Simulation summary

Crystal & Space group & Theory & Cell volume (Z = 2) [Å³] \\
\hline
monoclinic Ir$_3$Si$_4$ & C2/m & r²SCAN & 215.6 \\